Computed values

## tetragonal AlAs (aluminium arsenide) (P42/mnm), (100)-oriented surface
r2SCAN+rVV10 results
specific surface energy: 0.69 J/m^2

## trigonal Ba1 N8 Sr1 V4 (P-31m)
r²SCAN results
isochoric specific heat capacity (298 K): 0.468 J/(g K)

## monoclinic S4 Te1 Tl2 (C2/m)
HSE results
theoretical minimum direct band gap: 1.52 eV

## cubic Ce1 Ga1 (Pm-3m)
GGA-PBEsol results
remark: doubtful
density of states N(E) averaged over approximately E_F ± 0.2 eV: 3.977 states/eV per atom
spin polarisation of the electronic states near the Fermi level: 66.74 %
ΔE (vs. Cmcm phase): -10.14 meV per atom

## orthorhombic As1 Mg1 P1 Sn1 (I212121)
perturbation theory (r2SCAN) results
high-frequency dielectric constant ε_∞ used in the AMSET calculation: 8.9

## orthorhombic La2 P1 Pd2 Pt6 (Amm2)
r²SCAN results
density of states at the Fermi level with spin-orbit coupling: 0.44 per eV per atom

## AuSn5As4 (I4/mmm)
r²SCAN results
density of states at the Fermi level with spin-orbit coupling: 0.41 per eV per atom

## LiTlTiF6 (P312)
r²SCAN results
B_0: 31 GPa

## orthorhombic Al8 Ca1 Ni2 (Pbam)
r²SCAN results
B_0: 99 GPa

## tetragonal Al1 Fe2 Ga1 Mn2 Ni2 (P-4m2)
r²SCAN results
Bader partial charge averaged over Mn sites: 0.46 e
Bader partial charge averaged over Fe sites: -0.46 e
Bader partial charge averaged over Ni sites: -0.86 e
Bader partial charge averaged over Ga sites: 0.05 e
Bader partial charge averaged over Al sites: 1.68 e

## cubic Cu1 Mg1 Pt1 Sc1 (F-43m)
r²SCAN results
Sc 3d electron count per atom (filled states): 2.0
DOS-weighted average of E − E_F over occupied Sc 3d states: -2.49 eV
Pt 5d electron count per atom (filled states): 9.2
DOS-weighted average of E − E_F over occupied Pt 5d states: -3.64 eV
Cu 3d electron count per atom (filled states): 9.8
DOS-weighted average of E − E_F over occupied Cu 3d states: -3.14 eV

## tetragonal As2 Ca1 Ni2 (I4/mmm), on the lattice of CaRu2As2
PBEsol+DMFT results
largest screened d-shell local moment in the paramagnetic phase: 0.068 μB
instantaneous d-shell moment (maximum over sites): 0.977 μB
mass enhancement m*/m: 1.304

## Ag(111) on ZnWO4(010) (wolframite structure)
r2SCAN+rVV10 results
remark: this method failed a lab check: a work of adhesion's change between two substrates
work of separation (WoS): 0.650 J/m^2
W_adh (upper limit 2 × metal surface energy): 0.650 J/m^2
equilibrium contact angle: 118 °

## rhombohedral Nb2 O11 W2 (R-3m), isolated sheet, 2 layers
rVV10 results
theoretical VBM–CBM gap: 2.33 eV

## tetragonal Ba4 Sb1 Sn1 (I4mm)
r2SCAN+rVV10 results
B_0: 24 GPa

## orthorhombic As1 Se1 Y1 (Pnma)
r²SCAN results
Y-4d N(E_F) per eV per Y atom: 0.001
As-4s N(E_F) per eV per As atom: 0.002
As-4p N(E_F) per eV per As atom: 0.009
Se-4p N(E_F) per eV per Se atom: 0.001

## Sm2PdGeRu2O12 (P312)
HSE results
remark: 4f levels left out
theoretical VBM–CBM gap: 2.40 eV

## orthorhombic Cl1 F3 Na1 Sb1 (Pbca)
r²SCAN results
volumetric mass density: 3.65 g/cm^3
energy above the convex hull of competing phases: 5 meV per atom
crystal binding energy relative to isolated atoms: 3.62 eV/atom

## monoclinic C10H8N2S2 (P21/c)
r2SCAN+rVV10 results
Bader partial charge averaged over C sites: 0.16 e
Bader partial charge averaged over H sites: 0.07 e
Bader partial charge averaged over N sites: -1.29 e
Bader partial charge averaged over S sites: 0.19 e

## Fm-3m ScS(100) on Fm-3m ZrO2(111)
r2SCAN+rVV10 results
shortest interfacial contact distance: 2.02 Å
interface dipole (ID): -0.600 eV

## tetragonal Al1 La1 Mg1 Pt2 (I-4m2)
r²SCAN results
theoretical VBM–CBM gap: 0.00 eV

## WMoRuCo5 (C2), -0.8% uniaxial strain along [010]
r²SCAN results
first-shell Ru bond distance (max.): 2.636 Å
mean strain normal to the load axis: 0.209 %

## trigonal Cl6 K1 Mg1 Rh1 (P312)
G0W0+BSE results
optical gap (lowest bright exciton): 4.227 eV

## monoclinic Bi1 Ga1 O3 (Cm), at 9 GPa
r2SCAN+D3(BJ)-ATM results
remark: without LO-TO splitting
ω_max(Γ): 697 cm-1

## monoclinic Ba1 Bi1 Cu1 Se3 (P21/m)
r2SCAN+rVV10 results
average atomic basin volume of barium from Bader analysis: 27.1 Å³
average atomic basin volume of bismuth from Bader analysis: 22.9 Å³
average atomic basin volume of copper from Bader analysis: 14.1 Å³
average atomic basin volume of selenium from Bader analysis: 33.4 Å³

## NiAs-type BaO (P63/mmc), O 1s core level
HSE results
core-level-to-VBM binding energy difference: 525.70 eV

## titanite-type CaGe2O5 (C2/c), hole-type charge carriers
HSE06 with spin–orbit coupling results
Seebeck coefficient α for a doping density of 1e+18/cm³ at 600 K: 783 μV K⁻¹
Seebeck coefficient α for a doping density of 1e+19/cm³ at 600 K: 585 μV K⁻¹
Seebeck coefficient α for a doping density of 1e+20/cm³ at 600 K: 387 μV K⁻¹
Seebeck coefficient α for a doping density of 1e+21/cm³ at 600 K: 190 μV K⁻¹

## 211 MAX phase vanadium aluminium carbide
r²SCAN results
volumetric mass density: 4.95 g/cm^3
energy above the convex hull of competing phases: -36 meV per atom
crystal binding energy relative to isolated atoms: 5.73 eV/atom
D(E_F): 0.59 per eV per atom
measured: density 4.81 g/cm³ (polycrystal)

## monoclinic Hf1 N3 Nb1 V1 (Cm)
GGA-PBEsol results
density of states N(E) averaged over approximately E_F ± 0.2 eV: 0.548 states/eV per atom
Voigt–Reuss–Hill shear modulus: 184.7 GPa
Hill-averaged Young's modulus: 459.9 GPa
direction-averaged Drude plasma frequency: 2.952 eV
direction-averaged ρλ: 15.54 10⁻¹⁶ Ω m²
Poisson's ratio (Voigt–Reuss–Hill average): 0.245

## CuAlSnS4 (Imma), at 600 K
r²SCAN results
a-axis lattice thermal conductivity of a single 100 nm grain: 2.1 W/mK
lattice contribution to the thermal conductivity along b within one grain of size 100 nm: 2.0 W/mK
single-grain lattice thermal conductivity κ_l (c axis, 100 nm grain): 1.8 W/mK

## CrCu5 (Cmmm)
GGA-PBEsol results
E_form: 0.18 eV/atom

## LiNb3O8 (Cmcm), electrons
r2SCAN with spin–orbit coupling results
Seebeck coefficient α for a doping density of 1e+18/cm³ at room temperature: -575 μV K⁻¹
Seebeck coefficient α for a doping density of 1e+19/cm³ at room temperature: -378 μV K⁻¹
Seebeck coefficient α for a doping density of 1e+20/cm³ at room temperature: -189 μV K⁻¹
Seebeck coefficient α for a doping density of 1e+21/cm³ at room temperature: -43 μV K⁻¹